{"formula": "Li2MgNpS4", "sg": "#10", "xc": "r²SCAN shifted to the HSE06 gap", "calculated onset above band gap [eV]": 0.18, "onset of direct absorption at 10 per μm [eV]": 2.79, "direct absorption at 589 nm [per μm]": 0.00, "efficiency of an ideal solar cell 0.5 μm thick by direct absorption [%]": 8.7}
{"formula": "FrBiMgTe3", "sg": "#11", "xc": "r²SCAN+rVV10", "mean Bader basin volume (Fr) [Å³]": 45.0, "mean Bader basin volume (Bi) [Å³]": 26.9, "mean Bader basin volume (Mg) [Å³]": 7.3, "mean Bader basin volume (Te) [Å³]": 51.5}
{"formula": "LiGdO2", "sg": "Pnma", "case": "at 300 K", "xc": "r2SCAN meta-GGA", "lattice thermal conductivity [W/(m K)]": 4.7, "isotopically pure lattice thermal conductivity [W/(m K)]": 4.7, "lattice thermal conductivity in 100 nm grains [W/(m K)]": 3.1, "lattice thermal diffusivity [mm²/s]": 1.8, "isochoric heat capacity [MJ/(m³ K)]": 2.57, "heat capacity weighted anharmonic linewidth percent of frequency": 5.2}
{"formula": "NiRhO4", "sg": "#65", "xc": "r²SCAN+U", "plasma frequency [eV]": 3.02, "rms Fermi velocity [×10⁵ m/s]": 2.79, "resistivity times mean free path [×10⁻¹⁶ Ω m²]": 17.2, "lowest plasma frequency [eV]": 2.05, "highest plasma frequency [eV]": 3.50, "resistivity times mean free path along best axis [×10⁻¹⁶ Ω m²]": 13.3}
{"formula": "WMo2Se2S4", "sg": "#187", "xc": "r²SCAN+rVV10", "electrons per atom (filled shells, S 3p)": 4.3, "band centre from the valence band top (filled shells, S 3p) [eV]": -4.03}
{"formula": "Ba3LaY3O9", "sg": "#146", "xc": "HSE06 hybrid DFT", "volume [Å³/atom]": 17.6}
{"formula": "Fe2P-type Pt2Ge", "case": "neutral V_Pt defect, platinum-rich environment, lattice site 3f at (x, y, z) = (0.38, 0, 0)", "xc": "r2SCAN meta-GGA", "remark": "Another defect let the crystal relax to a form that is 11 meV per atom lower, so the crystal is unstable at 0 K, and these numbers are for the undistorted form", "unrelaxed formation energy [eV]": 0.44, "change of net moment [μB]": 0.0}
{"formula": "Rh2Cu2Zn3", "sg": "R-3m", "xc": "AM05", "density of states within about 0.4 eV of the Fermi level [states/eV per atom]": 0.506}
{"formula": "NaBrF2", "sg": "#194", "case": "P = 16 GPa", "xc": "HSE06 hybrid DFT", "calculated smallest direct gap [eV]": 2.176}
{"formula": "Co3ZnSi2", "sg": "#123", "xc": "r2SCAN meta-GGA", "shear modulus [GPa]": 101, "Young's modulus [GPa]": 260}
{"formula": "CaB2O4(001) [Pbcn]/SrBi2O4(100) [C2/m] heterostructure", "xc": "r²SCAN+rVV10 with HSE06 band edges", "valence offset (film less substrate) [eV]": -1.06, "conduction offset (film less substrate) [eV]": 2.63}
{"formula": "Ta4Co5As5", "sg": "#82", "case": "Se_As defect, 2c site (0, 0.5, 0.25), most favorable growth conditions for this defect", "xc": "r²SCAN with HSE06 band edges", "formation energy with Fermi level at valence band top (charge +1) [eV]": -0.52, "formation energy with Fermi level at valence band top (charge 0) [eV]": 1.32}
{"formula": "MgC2S2O6F6", "sg": "#148", "case": "free carriers (electrons)", "xc": "r²SCAN + SOC", "Seebeck coefficient at 900 K (doping 1e+18 per cm³) [μV/K]": -641, "Seebeck coefficient at 900 K (doping 1e+19 per cm³) [μV/K]": -443, "Seebeck coefficient at 900 K (doping 1e+20 per cm³) [μV/K]": -247, "Seebeck coefficient at 900 K (doping 1e+21 per cm³) [μV/K]": -83}
{"formula": "In6TeO12", "sg": "#148", "case": "Te_In defect", "xc": "HSE06 hybrid DFT", "transition level above valence band (+3/+1) [eV]": 1.76, "transition level below conduction band (+3/+1) [eV]": 1.11}
{"formula": "Y2IrO6", "sg": "#14", "xc": "r2SCAN meta-GGA", "nearest neighbours (Ir–O) [Å]": 1.91, "nearest neighbours (Y–O) [Å]": 2.24}
{"formula": "BeGeN2", "sg": "Pna21", "case": "(010) surface, 5.9 Å film", "xc": "vdW-DF2", "remark": "doubtful: it includes the strain energy of another functional's geometry", "surface energy [J/m2]": 1.82}
{"formula": "Sr2Zn3AlGe4", "sg": "#115", "xc": "r2SCAN meta-GGA", "reflectance (450 nm) [%]": 54, "reflectance (550 nm) [%]": 51, "reflectance (633 nm) [%]": 48, "reflectance (650 nm) [%]": 48}
{"formula": "PbSrPBr", "sg": "#160", "case": "ε = +1.5% along [1-100], all other strain components zero", "xc": "rev-vdW-DF2", "hole mass (harmonic mean over directions) [m_e]": 0.737, "energy relative to the unstrained cell [meV/atom]": 1.192, "uniaxial stress, positive in tension [GPa]": 0.892}
{"formula": "zircon-type HfSiO4", "case": "(B_Si–H_i) defect complex", "xc": "PBE0", "binding energy (positive if they attract) (B_Si(0) + H_i(+1) → B_Si–H_i(+1)) [eV]": 0.69, "binding energy (positive if they attract) (B_Si(-1) + H_i(+1) → B_Si–H_i(0)) [eV]": 1.25, "binding energy (positive if they attract) (B_Si(-1) + H_i(-1) → B_Si–H_i(-2)) [eV]": -0.80}
{"formula": "La2Pd4CuZn3", "sg": "P-4m2", "xc": "r2SCAN meta-GGA", "quadrupole coupling size (Cu) [MHz]": 2.02, "highest NQR line (Cu) [MHz]": 1.01}
{"formula": "Pb2CrO5", "sg": "#12", "xc": "r²SCAN shifted to the HSE06 gap", "onset of direct absorption at 1 per μm [eV]": 3.03, "calculated onset above band gap [eV]": 0.38, "onset of direct absorption at 10 per μm [eV]": 3.19, "direct absorption at 589 nm [per μm]": 0.00, "efficiency of an ideal solar cell 0.5 μm thick by direct absorption [%]": 3.6}
{"formula": "HfPt2Se3Te3", "sg": "Cm", "case": "sheet, 1 layer", "xc": "rVV10", "cleavage energy [J/m2]": 0.44}
{"formula": "Zn2MnAl3S8", "sg": "#166", "xc": "HSE06 hybrid DFT", "calculated gap of one spin [eV]": 2.89}
{"formula": "TiCo2Al3", "sg": "#123", "case": "(110)-oriented surface, 4.0 Å thin film", "xc": "MACE-MPA-0 (machine-learned potential)", "surface energy [J/m2]": 1.94}
{"formula": "ZnTa2O6", "sg": "#44", "case": "holes", "xc": "HSE06 + SOC", "Seebeck coefficient at 600 K (doping 1e+18 per cm³) [μV/K]": 727, "Seebeck coefficient at 600 K (doping 1e+19 per cm³) [μV/K]": 529, "Seebeck coefficient at 600 K (doping 1e+20 per cm³) [μV/K]": 332, "Seebeck coefficient at 600 K (doping 1e+21 per cm³) [μV/K]": 145}
{"formula": "Ca2Ag3Au", "sg": "#8", "xc": "r2SCAN meta-GGA", "bulk modulus [GPa]": 61}
{"formula": "BaInAlF6", "sg": "P3m1", "case": "at 300 K", "xc": "r2SCAN meta-GGA", "cubic forces at classical thermal displacements percent of harmonic": 18, "four phonon percent of heat carrying phonons scattering": 26, "tunnelling percent of conductivity": 32}
{"formula": "Mg2AgAu5", "sg": "#55", "xc": "r2SCAN meta-GGA", "states at the Fermi level [per eV per atom]": 0.28}
{"formula": "Ba12Sb5P2", "sg": "#12", "xc": "r²SCAN+rVV10", "net spin moment (with spin-orbit coupling) [μB per formula unit]": 2.77}
{"formula": "Ca2Pt2Ga", "sg": "#15", "case": "(001)-oriented surface, top layer half a layer of Ga, then Ca", "xc": "r2SCAN meta-GGA", "surface energy [J/m2]": 1.11}
{"formula": "CdC12N2H10Br2", "sg": "#2", "xc": "HSE06 hybrid DFT", "calculated band gap [eV]": 3.19}
{"formula": "CrHfWN3", "sg": "#156", "case": "fixed CrTiWN3 cell", "xc": "PBEsol+DMFT", "largest lasting moment of a d shell in the paramagnet [μB]": 0.523, "largest instantaneous moment of a d shell [μB]": 1.947, "mass enhancement of the quasiparticles": 1.411}